Calculated properties

beta-magnesium silver antimonide (P4/nmm), conduction electrons / HSE06 + SOC / Seebeck coefficient at 300 K and a carrier concentration of 1e+18 cm⁻³: 7 uV/K / Seebeck coefficient at 300 K and a carrier concentration of 1e+19 cm⁻³: 7 uV/K / Seebeck coefficient at 300 K and a carrier concentration of 1e+20 cm⁻³: 6 uV/K / Seebeck coefficient at 300 K and a carrier concentration of 1e+21 cm⁻³: -5 uV/K
antiferroelectric NaCN (Pmmn), holes / r2SCAN + SOC / Seebeck coefficient at 300 K and a carrier concentration of 1e+18 cm⁻³: 692 uV/K / Seebeck coefficient at 300 K and a carrier concentration of 1e+19 cm⁻³: 494 uV/K / Seebeck coefficient at 300 K and a carrier concentration of 1e+20 cm⁻³: 297 uV/K / Seebeck coefficient at 300 K and a carrier concentration of 1e+21 cm⁻³: 116 uV/K
ilmenite-type lithium metaarsenate (R-3), conduction electrons / r2SCAN + SOC / Seebeck coefficient at 300 K and a carrier concentration of 1e+18 cm⁻³: -419 uV/K / Seebeck coefficient at 300 K and a carrier concentration of 1e+19 cm⁻³: -227 uV/K / Seebeck coefficient at 300 K and a carrier concentration of 1e+20 cm⁻³: -77 uV/K
ZnPt3O6 (Cmmm), electrons / HSE06 + SOC / Seebeck coefficient at 300 K and a carrier concentration of 1e+18 cm⁻³: -464 uV/K / Seebeck coefficient at 300 K and a carrier concentration of 1e+19 cm⁻³: -273 uV/K / Seebeck coefficient at 300 K and a carrier concentration of 1e+20 cm⁻³: -149 uV/K / Seebeck coefficient at 300 K and a carrier concentration of 1e+21 cm⁻³: -99 uV/K